Computed values

DFT (r2SCAN) run on lanthanum tin carbide (La5Sn2C2) [#55] finished: elastic constant C11 = 61.3 GPa, elastic constant C12 = 35.6 GPa, elastic constant C13 = 44.6 GPa, elastic constant C22 = 82.1 GPa, elastic constant C23 = 42.4 GPa, elastic constant C33 = 98.1 GPa
DFT (r2SCAN) run on CuMoO4-III finished: energy above the convex hull = 0.0 meV per atom, E_coh = 5.13 eV per atom, D_calc = 5.56 g/cc
r2SCAN+rVV10 run on NaErS2(10-14)/Si(110), lattice match 2 finished: separation work = 0.781 J/m2, shortest interatomic distance across the interface = 2.29 Å, interface dipole = -1.71 eV
AK13 run on rubidium calcium zinc fluoride (Rb2CaZnF6) [#225] finished: electron effective mass = 0.82 mₑ
r2SCAN+rVV10 run on NiAl(110)/Cu(110) finished: separation work = 3.12 J/m2, shortest interatomic distance across the interface = 2.37 Å, ΔΦ (NiAl relative to Cu) = 0.40 eV
r2SCAN+rVV10 run on rubidium copper bromide (Rb2CuBr3) [#62], (0 1 3) surface plane, terminated by Cu over Rb, from the bulk band edges finished: conduction band minimum below the vacuum level = 1.77 eV
DFT (r2SCAN) run on Ag2Ru5 intermetallic [#139], in the unit cell of Ag2Cu5 finished: min. optical phonon freq. at Γ (imag. as negative) = 107.6 1/cm
DFT (r2SCAN) run on CaWO4 [Pbcn] finished: heat of formation = -2.85 eV per atom; vs experiment: CaWO4 (I41/a): formation enthalpy = -387 kcal/mol (298 K)
r2SCAN+U run on cesium neptunium iodide (CsNpI4) [#15] finished: average Bader volume of Cs = 41.8 Å^3, average Bader volume of Np = 24.3 Å^3, average Bader volume of I = 56.3 Å^3
r2SCAN shifted to the HSE06 gap run on yttrium protactinium oxide (Y5Pa2O12) [#12] finished: calculated blueshift of the absorption onset from the bandgap = 0.01 eV, direct absorption onset at α = 10 μm⁻¹ = 1.71 eV, ideal PCE at 0.5 μm absorber thickness (direct transitions only) = 20.5 %
r2SCAN+U run on magnesium titanium oxide (MgTi8O16) [#1] finished: Ti 3d electron count per atom (filled states) = 1.9, titanium 3d band centre (filled states only, valence band top at zero) = -5.61 eV, O 2p electron count per atom (filled states) = 5.0, oxygen 2p band centre (filled states only, valence band top at zero) = -5.19 eV
DFT (r2SCAN) run on LuAg(CO3)2 [C2/c] finished: energy above the convex hull = 0.0 meV per atom, E_coh = 5.87 eV per atom, D_calc = 5.64 g/cc